First-principles data

## AlNb$_3$C$_2$ (P6$_3$/mmc, #194)
PET-OMAD-S (machine-learned potential) results
volume of the unit cell: 159.3 Å³
number of formula units Z: 2